CdSrCs₂Cl₆ (Fm3̄m) | GGA-PBEsol | volume of the unit cell (40 atoms) 1258 Å³
Cu₃CS (Pmmm) | PET-OMAD-S (machine-learned potential) | conventional cell volume 60.85 Å³ | number of formula units Z 1
RuCrSbO₇ (Cmcm) | r2SCAN+U+rVV10 | cell volume (Z = 4) 486.0 Å³
Ta₃TiC₂N₂ (R3̄m) | r²SCAN | volume of the unit cell (hexagonal axes, Z = 3) 254.6 Å³ | volume per atom 10.61 Å³
KB₃S₅ (P1) | GGA-PBEsol | conventional cell volume (Z = 1) 183.2 Å³ | volume per atom 20.36 Å³
Ti6CN5 (P2/m) | PET-MAD-S 1.6 (machine-learned potential) | volume of the conventional unit cell 116.1 Å³ | number of formula units Z 1
BiTlF6 (R-3) | r²SCAN (remark: doubtful: it relaxed to a cell whose proportions differ from the given one's by over 8%) | unit cell volume (hexagonal axes, Z = 3) 418.7 Å³
CsCaHClF (Pmmm) | PET-MAD-S 1.6 (machine-learned potential) | cell volume (Z = 1) 120.4 Å³